Computed values

At the TPSSh level, Rb2BaCd2S4 (space group C2/m) shows a calculated VBM–CBM gap of 2.60 eV.

According to DFT-HSE06, AlVO₄ (space group #30) has a calculated VBM–CBM gap of 3.26 eV.

At the DFT-HSE06 level, Ra₂HgO₂I₂ (space group #12) shows a calculated VBM–CBM gap of 4.13 eV.

At the DFT-HSE06 level, dolomite CaMg(CO3)2 (space group R-3) shows a calculated VBM–CBM gap of 7.21 eV.

At the HISS level, Sc₂YAlN₄ (space group #99) shows a calculated VBM–CBM gap of 1.60 eV.

According to vdW-DF-cx, CuMoFe₂Pt₄ (space group #123) (+0.75% isotropic strain within the (001) plane) has a calculated VBM–CBM gap of 0.00 eV.

According to HSEsol, MoSi (space group P213) has a calculated VBM–CBM gap of 0.00 eV.

According to DFT-HSE06, MgCdTeSe (space group #160) has a calculated VBM–CBM gap of 1.83 eV.